Simulation summary

tetragonal Sc6InGa [No. 123] was studied in DFT-r2SCAN, where its R(450 nm) equals 36 %, its R(550 nm) equals 54 %, its R(633 nm) equals 60 % and its R(650 nm) equals 60 %.

Within HISS+SOC, monoclinic Hg2CdSTe2 [No. 8] is found to have a calculated VBM–CBM gap of 0.50 eV.